| Formula | Symmetry | Case | observed | Functional | Result |
|---|---|---|---|---|---|
| Mg3P2 | P-3m1, #164 | (0001) plane strained biaxially by +1% | - | PBEsol | lowest optical-branch frequency at the BZ center (negative for an imaginary mode) 155.7 cm-1; ε∞ (isotropic average) 9.381; mean long-wavelength refractive index 3.063 |
| wurtzite BN | - | - | BN (cubic, F-43m): thermal conductivity 749 W/(m K) (300 K); BN (h-BN, P63/mmc): thermal conductivity 602 W/(m K) (in the basal plane, 298 K, trilayer, uncertainty 247); BN (hexagonal (α-BN), P63/mmc): thermal conductivity 2.9 W/(m K) (along c) | rev-vdW-DF2 | lowest optical-branch frequency at the BZ center (negative for an imaginary mode) 470.4 cm-1; average κL at 300 K 655.7 W/(m·K); lattice thermal conductivity perpendicular to the c axis at 300 K 670.9 W/(m·K); lattice thermal conductivity in the c direction at 300 K 625.3 W/(m·K); mean κ_lat of the monoisotopic crystal at T = 300 K 1231 W/(m·K) |
| KZnAs | P63/mmc | - | - | PBEsol | lowest optical-branch frequency at the BZ center (negative for an imaginary mode) 45.50 cm-1; average κL at 300 K 3.197 W/(m·K); lattice thermal conductivity perpendicular to the c axis at 300 K 4.228 W/(m·K); lattice thermal conductivity in the c direction at 300 K 1.134 W/(m·K); mean κ_lat of the monoisotopic crystal at T = 300 K 3.238 W/(m·K) |
| tetragonal rutile SnO2 | - | (001) plane strained biaxially by -1.5% | unstrained SnO2 (P42/mnm): thermal conductivity 0.302 W/(cm K) (ceramic, 310.5 K, 98 wt% SnO2, bulk density 6.56 g/cm3); unstrained SnO2 (rutile, P42/mnm): thermal conductivity 55 W/(m K) (in the basal plane); unstrained SnO2 (tetragonal, P42/mnm): thermal conductivity 51.4 W/(m K) (single crystal, along c, 298 K, laser flash) | PBEsol | lowest optical-branch frequency at the BZ center (negative for an imaginary mode) 86.20 cm-1; average κL at 300 K 36.72 W/(m·K); lattice thermal conductivity perpendicular to the c axis at 300 K 32.34 W/(m·K); lattice thermal conductivity in the c direction at 300 K 45.47 W/(m·K); mean κ_lat of the monoisotopic crystal at T = 300 K 38.49 W/(m·K) |
| VNbCN | P3m1, #156 | - | - | PET-MAD-S 1.6 (machine-learned potential) | lowest optical-branch frequency at the BZ center (negative for an imaginary mode) 198.7 cm-1 |
| CaCS3 | R-3c, #167 | - | - | PBEsol | lowest optical-branch frequency at the BZ center (negative for an imaginary mode) -72.20 cm-1; ε∞ (isotropic average) 5.071; mean long-wavelength refractive index 2.252 |
| ZrWN | P3m1, #156 | - | - | PET-MAD-S 1.6 (machine-learned potential) | lowest optical-branch frequency at the BZ center (negative for an imaginary mode) 41.57 cm-1 |
| kotulskite (PdTe) | P63/mmc | at 1 GPa | - | PET-OMAD-S (machine-learned potential) | lowest optical-branch frequency at the BZ center (negative for an imaginary mode) 86.26 cm-1 |
| K2SnF6 | Fm-3m, #225 | - | - | PBEsol | lowest optical-branch frequency at the BZ center (negative for an imaginary mode) -71.80 cm-1 |
| TiPt2 | Cmmm, #65 | - | - | EAM (force field) | lowest optical-branch frequency at the BZ center (negative for an imaginary mode) 79.33 cm-1 |
| PbSi2N4 | I-42d, #122 | - | - | PBE | lowest optical-branch frequency at the BZ center (negative for an imaginary mode) 106.7 cm-1 |
| Ba2BeN2 | I4/mmm, #139 | - | - | PBEsol | lowest optical-branch frequency at the BZ center (negative for an imaginary mode) 70.00 cm-1 |